Simulation summary

Compound & Space group & Case & Theory & Remark & Result \\
\hline
cubic CaLi$_2$ & No. 227 & (1 1 1) slab, terminated by a half-occupied layer of Ca, with Li beneath and, on the other side, terminated by a half-occupied layer of Ca, with 3 Li beneath & r2SCAN meta-GGA & - & averaged surface energy E$_{surf}$ 0.58 J/m²; mean tensile surface stress τ (in-plane average) 0.2 N/m \\
chalcopyrite AgGaSe2 & I-42d & - & r2SCAN meta-GGA & - & average phonon frequency of the Ag atoms 72 cm-1; average phonon frequency of the Ga atoms 172 cm-1; average phonon frequency of the Se atoms 153 cm-1 \\
Ni7Pd3Au2 & P-1 & - & r2SCAN meta-GGA & - & ΔH$_f$ 0.1 eV per atom \\
ScIn(BO3)2 & R-3 & at 300 K & r2SCAN meta-GGA & - & median phonon mean free path for heat conduction 57 nm; median v$_g$ of heat-carrying phonons 3.7 km/s; median relaxation time of heat-carrying phonons 13 ps \\
rhombohedral GaCo$_3$Sc$_2$ & No. 166 & - & optPBE-vdW & - & atomic volume 14 Å³ per atom \\
monoclinic NpNi$_2$Tl$_2$S$_4$ & No. 12 & - & r2SCAN meta-GGA & - & energy separation to the next valence band of the same spin 0.06 eV \\
hexagonal ZnCuAgY$_3$Mg$_3$ & No. 174 & Cu$_{Mg}^{0}$, cell size N$_{atoms}$ = 27 & DFT (PBEsol) & - & density of electronic states g(E) within roughly 0.4 eV on either side of the Fermi level 0.837 states/eV per atom \\
monoclinic AgC$_{12}$N$_2$H$_8$Cl & No. 5 & - & GW (G0W0 from r²SCAN) & - & Z factor at the valence band edge 0.76; renormalisation factor Z at the conduction-band minimum 0.79 \\
monoclinic AgCuSc$_2$O$_4$ & No. 12 & - & r2SCAN meta-GGA & - & a-axis length 24.39 Å; unit-cell edge length b 3.223 Å; unit-cell parameter c 5.567 Å; density ρ 5.064 g/cc; mean distance to the closest neighbouring atom 1.984 Å; cell angle beta (conventional cell) 102.8 degrees \\
tetragonal Al$_5$Rh$_4$Nb & No. 123 & - & r2SCAN meta-GGA & - & 11 component of the elastic stiffness tensor in Voigt notation 347 GPa; 12 component of the elastic stiffness tensor in Voigt notation 119 GPa; 13 component of the elastic stiffness tensor in Voigt notation 139 GPa; 33 component of the elastic stiffness tensor in Voigt notation 290 GPa; 44 component of the elastic stiffness tensor in Voigt notation 126 GPa; 66 component of the elastic stiffness tensor in Voigt notation 97.2 GPa \\
Fm-3m NaCl(100)/Pbam PbZrO$_3$(100) heterostructure & - & - & r²SCAN+rVV10 with HSE06 band edges & - & barrier height for holes going from NaCl to PbZrO$_3$ -1.97 eV; barrier height for electrons going from PbZrO$_3$ to NaCl 1.18 eV \\
tetragonal In$_5$NiRh$_4$ & No. 123 & (1 1 0) slab, film 8.8 angstroms in thickness & r2SCAN meta-GGA & - & electron work function 4.6 eV \\
tetragonal Ni$_2$CoScC & No. 123 & - & r2SCAN meta-GGA & - & V$_{zz}$(C) -0.30 ×10²¹ V/m²; EFG asymmetry parameter η at the C site 0.00 \\
orthorhombic NpBaLiSe$_3$ & No. 63 & - & r²SCAN+rVV10 & - & centre of gravity of the occupied Se 4p states with respect to the top of the valence band -2.85 eV \\
tetragonal CuAuZr$_2$ & No. 139 & - & r2SCAN meta-GGA & - & ΔH$_f$ -0.3 eV per atom \\
cubic AgRuSc$_2$ & No. 225 & - & r2SCAN meta-GGA & - & mean Bader atomic volume of scandium 10.9 Å³; mean Bader atomic volume of ruthenium 26.8 Å³; mean Bader atomic volume of silver 22.8 Å³ \\
P6$_3$/mmc MoS$_2$(0001) with a P2$_1$ Te$_2$O$_5$(001) overlayer & - & - & r²SCAN+rVV10 & - & interfacial work of separation 0.23 J/m²; closest atomic contact across the interface 2.99 Å; potential step due to the interface dipole 0.02 eV \\
hexagonal Ga$_2$NiZr$_6$ & No. 189 & at 6 GPa & HSE06 hybrid DFT & - & lowest Γ-point phonon frequency excluding acoustic modes (imaginary reported as negative) 111.2 cm-1 \\
Nd3CoP2 & Pnma & - & PBEsol+DMFT at 600 K with a fixed double counting & 4f levels left out & magnetic-ion PDOS normalized to the total DOS at the poorer DMFT gap edge (0 when the gap is absent or determined by a wide band) 0.00 % \\
monoclinic Zn$_5$Mg$_2$STe$_6$ & No. 8 & - & PET-MAD-S 1.6 (machine-learned potential) & - & lowest Γ-point phonon frequency excluding acoustic modes (imaginary reported as negative) 30.65 cm-1 \\
orthorhombic RuMnBa$_4$O$_8$ & No. 65 & O 1s core electrons & HSE06 hybrid DFT & - & binding energy relative to the valence band maximum 527.15 eV \\
wurtzite-derived Zn$_2$PN$_3$ & - & - & rev-vdW-DF2 & - & atomic volume 11 Å³ per atom \\
PtCoSe$_4$ & - & Se$_{Co}^{0}$ in a sheet, cell size N$_{atoms}$ = 36 & r2SCAN meta-GGA & - & electron work function 5.6 eV \\
Mg6Ag5Al & Immm & - & r2SCAN meta-GGA & - & color coordinate L* 92; a* -1; CIELAB b* -1; chroma in the CIE L*a*b* colour space 2 \\
NdMn2Ge2 & I4/mmm, No. 139 & - & r2SCAN meta-GGA & - & mean Bader atomic volume of neodymium 20.4 Å³; mean Bader atomic volume of manganese 14.4 Å³; mean Bader atomic volume of germanium 22.9 Å³ \\
monoclinic NpLiKCl$_5$ & No. 15 & - & r²SCAN+rVV10 & - & calculated smallest direct gap 1.80 eV; calculated E$_g$^SOC 1.63 eV \\
cubic InAuNi$_2$ & No. 225 & - & r2SCAN meta-GGA & - & ΔH$_f$ -0.1 eV per atom \\
cubic perovskite NbBaO$_3$ & - & Mo$_{Nb}$, 1 of 8 replaced & r2SCAN meta-GGA & - & a-axis length 4.098 Å; average nearest-neighbor distance at the 6-coordinate dopant site 2.089 Å; relative change in volume per atom -0.134 % \\
orthorhombic In$_3$AgSc$_2$ & No. 25 & - & r2SCAN meta-GGA & - & mean Bader atomic volume of scandium 13.8 Å³; mean Bader atomic volume of silver 24.0 Å³; mean Bader atomic volume of indium 26.5 Å³ \\
amorphous Si37Al33La30 oxide & - & - & r²SCAN+rVV10 & a learned potential made the glass & harmonic lattice specific heat C$_V$ at 500 K 0.637 J g⁻¹ K⁻¹; harmonic lattice specific heat C$_V$ at 600 K 0.668 J g⁻¹ K⁻¹ \\
Ag2F3 & C2/c & - & r2SCAN meta-GGA & - & energy separation to the next valence band of the same spin 0.06 eV \\
orthorhombic SnRbCs$_2$Sb$_2$ & No. 72 & - & HSE06 hybrid DFT & - & calculated energy gap 0.0 eV \\